DFT results

When CsCl-type HfRu is calculated with DFT-PBE, the volume of the conventional unit cell is 34.09 Å³, the number of formula units Z is 1 and the volume per atom is 17.04 Å³.
We ran DFT-PBEsol on θ-TaN [P-6m2, no. 187] and found that its volume of the conventional unit cell is 21.26 Å³ and its number of atoms in the cell is 2.
We ran DFT-r2SCAN on Y4Ni2Zn3 [P2/m, no. 10] and found that its volume of the conventional unit cell (9 atoms) is 184.9 Å³.
When GdFe2Si2 [I4/mmm, no. 139] is calculated with DFT-PBEsol, the volume of the conventional unit cell is 146.3 Å³ and the number of formula units Z is 2.
When KAlTe2 [C2] is calculated with DFT-r2SCAN, the volume of the conventional unit cell is 687.0 Å³ and the number of atoms in the cell is 16.
When ZnRh2O4 [Fd-3m, no. 227] is calculated with DFT-r2SCAN, the volume of the conventional unit cell is 618.8 Å³, the number of formula units Z is 8 and the volume per atom is 11.05 Å³.
When PtPdTe2S2 [P2/m, no. 10] is calculated with PET-OMat-S (machine-learned potential), the volume of the conventional unit cell is 137.3 Å³ and the number of formula units Z is 1.
We ran PET-OMat-S (machine-learned potential) on zinc-blende InSb [F-43m] and found that its volume of the conventional unit cell (Z = 4) is 292.0 Å³.
We ran AM05 on Hf2FeCoAl8 [I4/mmm, no. 139] and found that its volume of the conventional unit cell (Z = 2) is 358.7 Å³.
We ran r2SCAN+rVV10 on NdP3O9 [C2221, no. 20] and found that its volume of the conventional unit cell (Z = 4) is 691.6 Å³.
When Cu2GeTe3 [Imm2, no. 44] is calculated with rev-vdW-DF2, the volume of the conventional unit cell (Z = 2) is 325.7 Å³ and the volume per atom is 27.14 Å³.
When K4CdBi2 [R-3m, no. 166] is calculated with DFT-r2SCAN, the volume of the conventional unit cell (hexagonal axes) is 989.0 Å³ and the number of atoms in the cell is 21.
We ran DFT-PBE on rhombohedral Bi [R-3m, no. 166] and found that its volume of the conventional unit cell (hexagonal axes) is 223.4 Å³ and its number of atoms in the cell is 6.
We ran rVV10 on SiSeS [P21, no. 4] and found that its volume of the conventional unit cell is 301.6 Å³ and its number of atoms in the cell is 12.
When AuSi2 [Pbca, no. 61] is calculated with MACE-MPA-0 (machine-learned potential), the volume of the conventional unit cell is 423.2 Å³ and the number of formula units Z is 8.
We ran MS2 on B11 TiAu and found that its volume of the conventional unit cell (Z = 2) is 66.08 Å³ and its volume per atom is 16.52 Å³.
When BiO2 [P42/mnm, no. 136] is calculated with PET-OMat-S (machine-learned potential), the volume of the conventional unit cell is 95.96 Å³, the number of atoms in the cell is 6 and the volume per atom is 15.99 Å³.
We ran DFT-r2SCAN on MgScIrPt [F-43m, no. 216] and found that its volume of the conventional unit cell is 256.4 Å³ and its number of atoms in the cell is 16.
When TaMo2 [Fd-3m, no. 227] is calculated with PET-OMat-S (machine-learned potential), the volume of the conventional unit cell (Z = 8) is 412.1 Å³ and the volume per atom is 17.17 Å³.
We ran DFT-r2SCAN on Ga2GeO5 [P-6, no. 174] and found that its volume of the conventional unit cell (48 atoms) is 635.5 Å³ and its volume per atom is 13.24 Å³.
We ran PET-OMAD-S (machine-learned potential) on Ti3Sb4 [I4/mmm, no. 139] and found that its volume of the conventional unit cell is 282.4 Å³ and its number of formula units Z is 2.
When ordered Ta0.5Nb0.5As0.5Sb0.5 [Pc, no. 7] is calculated with r2SCAN+SOC, the volume of the conventional unit cell (8 atoms) is 155.1 Å³ and the volume per atom is 19.39 Å³.
When AuAsS [Pca21, no. 29] is calculated with HSE06+D3, the volume of the conventional unit cell (12 atoms) is 262.9 Å³.
We ran DFT (LDA) on PtNiCuAl3 [P4mm, no. 99] and found that its volume of the conventional unit cell is 75.57 Å³, its number of formula units Z is 1 and its volume per atom is 12.60 Å³.